rhombohedral LiSr₃SbO₆ in R3̄c, rhombohedral; r2SCAN; lattice vibrational entropy at 50 K 18 J/(mol K); lattice vibrational entropy at 100 K 70 J/(mol K); lattice vibrational entropy at 200 K 175 J/(mol K); lattice vibrational entropy at 298 K 258 J/(mol K); lattice vibrational entropy at 600 K 430 J/(mol K); lattice vibrational entropy at 1000 K 565 J/(mol K)
monoclinic Ca₃MoO₆ in P2₁/c, monoclinic; r2SCAN; lattice vibrational entropy at 50 K 11 J/(mol K); lattice vibrational entropy at 100 K 48 J/(mol K); lattice vibrational entropy at 200 K 131 J/(mol K); lattice vibrational entropy at 298 K 203 J/(mol K); lattice vibrational entropy at 600 K 355 J/(mol K); lattice vibrational entropy at 1000 K 477 J/(mol K)
La2MgZnS5 in Cmc21; r2SCAN; lattice vibrational entropy at 50 K 24.3 J/(mol K); lattice vibrational entropy at 100 K 86.4 J/(mol K); lattice vibrational entropy at 200 K 198.0 J/(mol K); lattice vibrational entropy at 298 K 277.2 J/(mol K); lattice vibrational entropy at 600 K 427.5 J/(mol K); lattice vibrational entropy at 1000 K 540.9 J/(mol K)
cubic FeSe₂ in Pa3̄, cubic; r2SCAN; lattice vibrational entropy at 50 K 3.0 J/(mol K); lattice vibrational entropy at 100 K 17.7 J/(mol K); lattice vibrational entropy at 200 K 51.9 J/(mol K); lattice vibrational entropy at 298 K 77.7 J/(mol K); lattice vibrational entropy at 600 K 127.5 J/(mol K); lattice vibrational entropy at 1000 K 165.0 J/(mol K) [observed: FeSe2 (Pnnm): standard entropy 86.8 J/(mol K) (298.15 K)]
rhombohedral Ba₇Rh(BO₃)₆ in R3̄, rhombohedral; r2SCAN; lattice vibrational entropy at 50 K 77 J/(mol K); lattice vibrational entropy at 100 K 224 J/(mol K); lattice vibrational entropy at 200 K 486 J/(mol K); lattice vibrational entropy at 298 K 691 J/(mol K); lattice vibrational entropy at 600 K 1130 J/(mol K); lattice vibrational entropy at 1000 K 1504 J/(mol K)
AgInSnSe4 in Imma; r2SCAN+rVV10; lattice vibrational entropy at 50 K 45.5 J/(mol K); lattice vibrational entropy at 100 K 116.2 J/(mol K); lattice vibrational entropy at 200 K 218.4 J/(mol K); lattice vibrational entropy at 298 K 284.2 J/(mol K); lattice vibrational entropy at 600 K 403.9 J/(mol K); lattice vibrational entropy at 1000 K 492.8 J/(mol K)
monoclinic PdP₂ in C2/c, monoclinic; r2SCAN; lattice vibrational entropy at 50 K 4.2 J/(mol K); lattice vibrational entropy at 100 K 17.1 J/(mol K); lattice vibrational entropy at 200 K 45.3 J/(mol K); lattice vibrational entropy at 298 K 68.7 J/(mol K); lattice vibrational entropy at 600 K 116.4 J/(mol K); lattice vibrational entropy at 1000 K 153.3 J/(mol K)
triclinic Ba(O₂)F₃ in P1̄, triclinic; r2SCAN+rVV10; lattice vibrational entropy at 50 K 23.4 J/(mol K); lattice vibrational entropy at 100 K 66.0 J/(mol K); lattice vibrational entropy at 200 K 138.0 J/(mol K); lattice vibrational entropy at 298 K 187.8 J/(mol K); lattice vibrational entropy at 600 K 283.2 J/(mol K); lattice vibrational entropy at 1000 K 356.4 J/(mol K)
monoclinic LiBa₂GaS₄ in P2₁/m, monoclinic; r2SCAN+rVV10; lattice vibrational entropy at 50 K 35.2 J/(mol K); lattice vibrational entropy at 100 K 96.0 J/(mol K); lattice vibrational entropy at 200 K 195.2 J/(mol K); lattice vibrational entropy at 298 K 265.6 J/(mol K); lattice vibrational entropy at 600 K 398.4 J/(mol K); lattice vibrational entropy at 1000 K 498.4 J/(mol K)
NaSrFeF6 in P212121; r2SCAN+U; lattice vibrational entropy at 50 K 23.4 J/(mol K); lattice vibrational entropy at 100 K 72.9 J/(mol K); lattice vibrational entropy at 200 K 166.5 J/(mol K); lattice vibrational entropy at 298 K 239.4 J/(mol K); lattice vibrational entropy at 600 K 384.3 J/(mol K); lattice vibrational entropy at 1000 K 495.9 J/(mol K)
MgSn3Se4 in R-3m; r2SCAN+rVV10; lattice vibrational entropy at 50 K 61.6 J/(mol K); lattice vibrational entropy at 100 K 156.8 J/(mol K); lattice vibrational entropy at 200 K 281.6 J/(mol K); lattice vibrational entropy at 298 K 358.4 J/(mol K); lattice vibrational entropy at 600 K 496.0 J/(mol K); lattice vibrational entropy at 1000 K 597.6 J/(mol K)
tetragonal Ba₂CuOsO₆ in I4/mmm, tetragonal; r2SCAN; lattice vibrational entropy at 50 K 25 J/(mol K); lattice vibrational entropy at 100 K 80 J/(mol K); lattice vibrational entropy at 200 K 182 J/(mol K); lattice vibrational entropy at 298 K 260 J/(mol K); lattice vibrational entropy at 600 K 419 J/(mol K); lattice vibrational entropy at 1000 K 543 J/(mol K)
MnGe2O6 in P42/mnm; r2SCAN+U; lattice vibrational entropy at 50 K 2.7 J/(mol K); lattice vibrational entropy at 100 K 17.1 J/(mol K); lattice vibrational entropy at 200 K 67.5 J/(mol K); lattice vibrational entropy at 298 K 119.7 J/(mol K); lattice vibrational entropy at 600 K 245.7 J/(mol K); lattice vibrational entropy at 1000 K 352.8 J/(mol K)
monoclinic Ca₃Hf₂ZrN₆ in C2/m, monoclinic; r2SCAN; lattice vibrational entropy at 50 K 12 J/(mol K); lattice vibrational entropy at 100 K 52 J/(mol K); lattice vibrational entropy at 200 K 148 J/(mol K); lattice vibrational entropy at 298 K 233 J/(mol K); lattice vibrational entropy at 600 K 416 J/(mol K); lattice vibrational entropy at 1000 K 564 J/(mol K)
monoclinic TlHg₅Cl₁₁ in C2/m, monoclinic; r2SCAN+rVV10; lattice vibrational entropy at 50 K 197 J/(mol K); lattice vibrational entropy at 100 K 386 J/(mol K); lattice vibrational entropy at 200 K 632 J/(mol K); lattice vibrational entropy at 298 K 789 J/(mol K); lattice vibrational entropy at 600 K 1078 J/(mol K); lattice vibrational entropy at 1000 K 1294 J/(mol K)
KAgF4 in I4/mcm; r2SCAN; lattice vibrational entropy at 50 K 28.8 J/(mol K); lattice vibrational entropy at 100 K 70.2 J/(mol K); lattice vibrational entropy at 200 K 137.4 J/(mol K); lattice vibrational entropy at 298 K 186.0 J/(mol K); lattice vibrational entropy at 600 K 282.6 J/(mol K); lattice vibrational entropy at 1000 K 357.0 J/(mol K)
rhombohedral Zn₃Ga₂Se₆ in R3, rhombohedral; r2SCAN; lattice vibrational entropy at 50 K 53 J/(mol K); lattice vibrational entropy at 100 K 147 J/(mol K); lattice vibrational entropy at 200 K 297 J/(mol K); lattice vibrational entropy at 298 K 397 J/(mol K); lattice vibrational entropy at 600 K 584 J/(mol K); lattice vibrational entropy at 1000 K 723 J/(mol K)
orthorhombic YAlGeO₅ in Pbam, orthorhombic; r2SCAN; lattice vibrational entropy at 50 K 3.2 J/(mol K); lattice vibrational entropy at 100 K 20.0 J/(mol K); lattice vibrational entropy at 200 K 68.8 J/(mol K); lattice vibrational entropy at 298 K 117.6 J/(mol K); lattice vibrational entropy at 600 K 232.0 J/(mol K); lattice vibrational entropy at 1000 K 327.2 J/(mol K)
tetragonal Cu₂AlBS₄ in I4̄, tetragonal; r2SCAN; lattice vibrational entropy at 50 K 15.2 J/(mol K); lattice vibrational entropy at 100 K 52.8 J/(mol K); lattice vibrational entropy at 200 K 127.2 J/(mol K); lattice vibrational entropy at 298 K 188.0 J/(mol K); lattice vibrational entropy at 600 K 312.8 J/(mol K); lattice vibrational entropy at 1000 K 411.2 J/(mol K)
rhombohedral Ba₃MgIrO₆ in R3̄c, rhombohedral; r2SCAN; lattice vibrational entropy at 50 K 24 J/(mol K); lattice vibrational entropy at 100 K 82 J/(mol K); lattice vibrational entropy at 200 K 191 J/(mol K); lattice vibrational entropy at 298 K 277 J/(mol K); lattice vibrational entropy at 600 K 451 J/(mol K); lattice vibrational entropy at 1000 K 587 J/(mol K)
orthorhombic BaGeSe₂ in Pmc2₁, orthorhombic; r2SCAN+rVV10; lattice vibrational entropy at 50 K 27.2 J/(mol K); lattice vibrational entropy at 100 K 70.8 J/(mol K); lattice vibrational entropy at 200 K 130.8 J/(mol K); lattice vibrational entropy at 298 K 168.8 J/(mol K); lattice vibrational entropy at 600 K 237.2 J/(mol K); lattice vibrational entropy at 1000 K 288.0 J/(mol K)
ikunolite (Bi₄S₃) in R3̄m, rhombohedral; r2SCAN+rVV10; lattice vibrational entropy at 50 K 65.1 J/(mol K); lattice vibrational entropy at 100 K 142.1 J/(mol K); lattice vibrational entropy at 200 K 246.4 J/(mol K); lattice vibrational entropy at 298 K 312.2 J/(mol K); lattice vibrational entropy at 600 K 432.6 J/(mol K); lattice vibrational entropy at 1000 K 520.8 J/(mol K)
monoclinic Na₂FeF₅ in C2/c, monoclinic; r2SCAN+U; lattice vibrational entropy at 50 K 16.8 J/(mol K); lattice vibrational entropy at 100 K 58.4 J/(mol K); lattice vibrational entropy at 200 K 140.8 J/(mol K); lattice vibrational entropy at 298 K 204.8 J/(mol K); lattice vibrational entropy at 600 K 332.8 J/(mol K); lattice vibrational entropy at 1000 K 432.0 J/(mol K)
Sr2ZnSbP in Cmc21; r2SCAN+rVV10; lattice vibrational entropy at 50 K 27.0 J/(mol K); lattice vibrational entropy at 100 K 76.5 J/(mol K); lattice vibrational entropy at 200 K 148.0 J/(mol K); lattice vibrational entropy at 298 K 194.5 J/(mol K); lattice vibrational entropy at 600 K 279.5 J/(mol K); lattice vibrational entropy at 1000 K 343.0 J/(mol K)